Computed values

Task: estimate the DFT-LDA result for Bi3Sb9Se10Cl2Te6 in P1 (widely separated impurity pair).
Answer: calculated widest gap near the Fermi level 0.267 eV and calculated gap between filled and empty levels 0.000 eV

Task: estimate the r2SCAN+SOC result for CaAgF6 in P-1.
Answer: orbital moments (spins along [1 0.80 0.70], Ag) 0.005 μB and orbital moments (spins along [−0.35 1 −0.91], Ag) 0.057 μB

Task: estimate the r2SCAN meta-GGA result for Al2SiS in I-42d.
Answer: largest longitudinal e 0.19 C/m², largest longitudinal d 1.9 pC/N, largest shear d 3.8 pC/N, size of hydrostatic d 0.0 pC/N, largest longitudinal g 17.8 mV m/N and largest thickness coupling k2 0.2 %

Q: What does r2SCAN meta-GGA give for MgRhSn in P-62m (remark: metallic, and in good metals electrons carry most of the heat)?
A: The bulk over shear modulus is 2.67, the longitudinal sound speed is 4.60 km/s, the transverse sound speed is 2.30 km/s, the mean sound speed is 2.58 km/s, the Debye temperature is 293 K and the minimum lattice thermal conductivity is 0.74 W/(m K).

Q: What does r2SCAN+U give for Mo2Si4O7(PO4)4 in P-1?
A: The energy of formation is -2.59 eV per atom.

Task: estimate the r2SCAN+rVV10 with HSE06 band edges result for orthorhombic InS(010)/tetragonal InGaAs2(100) [zincblende (110)].
Answer: valence offset (film less substrate) -0.63 eV and conduction offset (film less substrate) 0.70 eV

Task: estimate the Boltzmann equation in r2SCAN result for SrAl2SiO3N2 in P212121.
Answer: share of the lattice thermal conductivity that is tunnelling between modes at 300 K by the Boltzmann equation in r2SCAN 23.71 %, ratio of the best direction's lattice thermal conductivity to the worst's at 300 K by the Boltzmann equation in r2SCAN 1.37, lattice thermal conductivity in its worst direction at 300 K by the Boltzmann equation in r2SCAN 2.28 W/(m K), mean width of the phonons, as a share of their frequency, at 300 K by the Boltzmann equation in r2SCAN 1.82 % and mean lattice thermal conductivity in r2SCAN at 300 K 2.82 W/(m K)

Task: estimate the r2SCAN meta-GGA result for Y4Ir7Ge6 in Im-3m.
Answer: calculated band gap 0.00 eV